DFT results

With PBEsol, we obtain for BaTiSb2 (barium titanium antimonide) (space group Cmcm, No. 63) a volume of the conventional unit cell (16 atoms) of 478.7 Å³ and a volume per atom of 29.92 Å³. Calculations on AgHg2InS4 (space group Cm) with GAM yield a cell volume V (16 atoms) of 438.2 Å³ and a volume per atom of 27.38 Å³.